Computed values

compound & symmetry & theory & result \\
\hline
Ca$_{2}$TiSnSi$_{2}$O$_{10}$ & P$\bar{1}$ & r²SCAN with spin–orbit coupling & VB spin splitting 0.00 meV; linear spin-splitting coefficient for holes 0.00 eV Å; spin splitting of the conduction band 0.00 meV; conduction-band spin-splitting coefficient α 0.00 eV Å \\
Na$_{3}$Ca$_{3}$AlP$_{4}$ & P6$_{3}$mc & r²SCAN with spin–orbit coupling & VB spin splitting 0.00 meV; spin splitting of the conduction band 0.00 meV \\